Task: estimate the r2SCAN shifted to the HSE06 gap result for NaBa<sub>2</sub>TcH<sub>6</sub> [Fm-3m].
Answer: n<sub>∞</sub> 2.25, high-frequency dielectric constant 5.07, refractive index at a wavelength of 589 nm 2.40, direct absorption onset at α = 1 μm⁻¹ 2.60 eV, calculated absorption edge offset above E<sub>g</sub> 0.46 eV and direct absorption onset at α = 10 μm⁻¹ 2.96 eV

Task: estimate the r2SCAN shifted to the HSE06 gap result for AuAlS<sub>2</sub> [C2/c].
Answer: n<sub>∞</sub> 2.74, high-frequency dielectric constant 7.52, refractive index at a wavelength of 589 nm 3.05, long-wavelength refractive-index anisotropy 0.364, birefringence at 589 nm 0.664 and direct absorption onset at α = 1 μm⁻¹ 2.08 eV

Task: estimate the r2SCAN shifted to the HSE06 gap result for LiDySe2 [R-3m].
Answer: n<sub>∞</sub> 2.46, high-frequency dielectric constant 6.04, refractive index at a wavelength of 589 nm 2.62, long-wavelength refractive-index anisotropy 0.106, birefringence at 589 nm 0.144 and direct absorption onset at α = 1 μm⁻¹ 3.59 eV

Q: What does r2SCAN shifted to the HSE06 gap give for Hf<sub>3</sub>Ni<sub>3</sub>Sb<sub>4</sub> [I-43d]?
A: The n<sub>∞</sub> is 5.13, the high-frequency dielectric constant is 26.4, the refractive index at a wavelength of 589 nm is 5.40, the direct absorption onset at α = 1 μm⁻¹ is 1.03 eV, the calculated absorption edge offset above E<sub>g</sub> is 0.25 eV and the direct absorption onset at α = 10 μm⁻¹ is 1.26 eV.

Q: What does r2SCAN shifted to the HSE06 gap give for KGdTe2O8 [Cmcm]?
A: The n<sub>∞</sub> is 1.91, the high-frequency dielectric constant is 3.63, the refractive index at a wavelength of 589 nm is 1.94, the long-wavelength refractive-index anisotropy is 0.052, the birefringence at 589 nm is 0.063 and the reciprocal dispersive power is 33.

Q: What does r2SCAN shifted to the HSE06 gap give for Sr<sub>2</sub>CaNpN<sub>4</sub> [Fmm2]?
A: The n<sub>∞</sub> is 2.52, the high-frequency dielectric constant is 6.37, the refractive index at a wavelength of 589 nm is 2.76, the long-wavelength refractive-index anisotropy is 0.032, the birefringence at 589 nm is 0.194 and the direct absorption onset at α = 1 μm⁻¹ is 2.79 eV.

Q: What does r2SCAN+rVV10 shifted to the HSE06 gap give for BAsO<sub>3</sub> [P-1]?
A: The n<sub>∞</sub> is 1.80, the high-frequency dielectric constant is 3.25, the refractive index at a wavelength of 589 nm is 1.83, the long-wavelength refractive-index anisotropy is 0.121, the birefringence at 589 nm is 0.129 and the reciprocal dispersive power is 40.

Q: What does r2SCAN shifted to the HSE06 gap give for Na<sub>3</sub>H<sub>5</sub>Se<sub>4</sub>O<sub>16</sub> [P-1]?
A: The n<sub>∞</sub> is 1.61, the high-frequency dielectric constant is 2.59, the refractive index at a wavelength of 589 nm is 1.62, the long-wavelength refractive-index anisotropy is 0.051, the birefringence at 589 nm is 0.052 and the reciprocal dispersive power is 56.

Q: What does r2SCAN shifted to the HSE06 gap give for K<sub>3</sub>Sc(PO<sub>4</sub>)<sub>2</sub> [P-3]?
A: The n<sub>∞</sub> is 1.63, the high-frequency dielectric constant is 2.65, the refractive index at a wavelength of 589 nm is 1.64, the long-wavelength refractive-index anisotropy is 0.014, the birefringence at 589 nm is 0.015 and the reciprocal dispersive power is 61.

Q: What does r2SCAN+rVV10 shifted to the HSE06 gap give for LaCeH<sub>2</sub>Cl<sub>4</sub> [P-6m2]?
A: The n<sub>∞</sub> is 1.79, the high-frequency dielectric constant is 3.19, the refractive index at a wavelength of 589 nm is 1.81, the long-wavelength refractive-index anisotropy is 0.105, the birefringence at 589 nm is 0.113 and the reciprocal dispersive power is 53.

Q: What does r2SCAN shifted to the HSE06 gap give for Li<sub>4</sub>DySc<sub>3</sub>Se<sub>8</sub> [R-3m]?
A: The n<sub>∞</sub> is 2.59, the high-frequency dielectric constant is 6.71, the refractive index at a wavelength of 589 nm is 2.84, the long-wavelength refractive-index anisotropy is 0.165, the birefringence at 589 nm is 0.264 and the direct absorption onset at α = 1 μm⁻¹ is 2.94 eV.

Q: What does r2SCAN+U shifted to the HSE06 gap give for CrF<sub>3</sub> [P4/mbm]?
A: The n<sub>∞</sub> is 1.53, the high-frequency dielectric constant is 2.36, the refractive index at a wavelength of 589 nm is 1.55, the long-wavelength refractive-index anisotropy is 0.006, the birefringence at 589 nm is 0.007 and the reciprocal dispersive power is 52.
As measured, CrF3 (R-3c) has a refractive index of 1.582 (at 589 nm, greatest principal value).